PET-MAD-S 1.6 (machine-learned potential) run on C4HfVW2 in I4/mmm finished: wavenumber of the lowest-lying optical phonon at the Brillouin zone centre (negative if imaginary) = -101.8 cm-1
r2SCAN+rVV10 run on BrClGe in Pnma finished: wavenumber of the lowest-lying optical phonon at the Brillouin zone centre (negative if imaginary) = 32.35 cm-1
DFT (PBEsol) run on RhV in Cmmm, +3% isotropic strain within the (100) plane finished: wavenumber of the lowest-lying optical phonon at the Brillouin zone centre (negative if imaginary) = 131.3 cm-1
rVV10 run on Cl6Cu2Sn in R3 finished: wavenumber of the lowest-lying optical phonon at the Brillouin zone centre (negative if imaginary) = 62.50 cm-1
HSE06 hybrid DFT run on AlAs2Ga3InSb3 in Cm, pressure: 1.5 GPa finished: wavenumber of the lowest-lying optical phonon at the Brillouin zone centre (negative if imaginary) = 42.46 cm-1
r2SCAN meta-GGA run on HfIn2MgO6 in R3 finished: wavenumber of the lowest-lying optical phonon at the Brillouin zone centre (negative if imaginary) = 124.7 cm-1
DFT (PBEsol) run on BeCdO2 in I-42d, pressure: 6 GPa finished: wavenumber of the lowest-lying optical phonon at the Brillouin zone centre (negative if imaginary) = 120.2 cm-1, mean electronic dielectric constant ε_∞ = 4.711, direction-averaged n(0) = 2.170, extraordinary minus ordinary refractive index = -0.011
DFT (PBEsol) run on Ga6InSb7 in I-4m2 finished: wavenumber of the lowest-lying optical phonon at the Brillouin zone centre (negative if imaginary) = 31.80 cm-1, average lattice thermal conductivity at 300 K = 13.22 W/m·K, κ_ph(300 K) perpendicular to the c axis = 15.44 W/m·K, average lattice thermal conductivity of the isotopically pure crystal at 300 K = 13.40 W/m·K
SevenNet-l3i5 (machine-learned potential) run on RuV in Cmmm (remark: doubtful) finished: wavenumber of the lowest-lying optical phonon at the Brillouin zone centre (negative if imaginary) = -37.52 cm-1
r2SCAN+D3(BJ) run on Ga2Se3TeTl2 in R3m, +0.8% isotropic strain within the (0001) plane finished: wavenumber of the lowest-lying optical phonon at the Brillouin zone centre (negative if imaginary) = 16.99 cm-1
r2SCAN meta-GGA run on Cs3Po2TaTe2 in Fmm2 finished: wavenumber of the lowest-lying optical phonon at the Brillouin zone centre (negative if imaginary) = 23.59 cm-1
HSE06 hybrid DFT run on K2CuIrH6 in P-3m1 finished: wavenumber of the lowest-lying optical phonon at the Brillouin zone centre (negative if imaginary) = -31.89 cm-1